DFT results

r2SCAN shifted to the HSE06 gap predicts that Y4Cu6MnS10 (P-1) has a refractive index at 589 nm (at 28° from a) of 3.02, a refractive index at 589 nm (at 19° from b) of 3.11 and a refractive index at 589 nm (at 38° from c) of 3.15.
r2SCAN+rVV10 shifted to the HSE06 gap gives Tl2AgCuI4 (I-42m) a refractive index at 589 nm (across c) of 2.73 and a refractive index at 589 nm (along c) of 2.80.
r2SCAN shifted to the HSE06 gap gives La2Ti2O5Se2 (C2/m) a refractive index at 589 nm (nearly perpendicular to the bc plane) of 2.55, a refractive index at 589 nm (along b) of 2.65 and a refractive index at 589 nm (at 10° from c) of 2.86.
r2SCAN shifted to the HSE06 gap gives HfSn(PO4)2 (C2/m) a refractive index at 589 nm (along b) of 1.82, a refractive index at 589 nm (at 12° from a) of 1.86 and a refractive index at 589 nm (at 12° from c) of 1.90.
r2SCAN+rVV10 shifted to the HSE06 gap predicts that CsLuGeS3 (P2_1/m) has a refractive index at 589 nm (at 8° from c) of 2.37, a refractive index at 589 nm (nearly perpendicular to the bc plane) of 2.68 and a refractive index at 589 nm (along b) of 3.16.
r2SCAN+rVV10 shifted to the HSE06 gap predicts that Cs2Y2US6 (C2/m) has a refractive index at 589 nm (perpendicular to the ab plane) of 2.01, a refractive index at 589 nm (at 6° from a) of 2.14 and a refractive index at 589 nm (nearly perpendicular to the ac plane) of 2.15.
r2SCAN shifted to the HSE06 gap predicts that Li2SnTeO6 (Pnn2) has a refractive index at 589 nm (along a) of 1.83, a refractive index at 589 nm (along b) of 1.90 and a refractive index at 589 nm (along c) of 1.87.
r2SCAN+U shifted to the HSE06 gap gives SrVF5 (P2_1/c) a refractive index at 589 nm (along b) of 1.53, a refractive index at 589 nm (nearly perpendicular to the ab plane) of 1.54 and a refractive index at 589 nm (at 6° from a) of 1.55.
r2SCAN+U shifted to the HSE06 gap predicts that Bi2CoAlO6 (R3) has a refractive index at 589 nm (across c) of 2.57 and a refractive index at 589 nm (along c) of 2.50.
r2SCAN shifted to the HSE06 gap + SOC gives PbHgI2 (R3m) a refractive index at 589 nm (across c) of 3.05 and a refractive index at 589 nm (along c) of 3.20.
r2SCAN+U+rVV10 shifted to the HSE06 gap gives TlRhVCl6 (P312) a refractive index at 589 nm (across c) of 2.08 and a refractive index at 589 nm (along c) of 1.82.
r2SCAN+U shifted to the HSE06 gap predicts that NaCa2CeO4 (I4/mmm) has a refractive index at 589 nm (across c) of 1.89 and a refractive index at 589 nm (along c) of 1.92.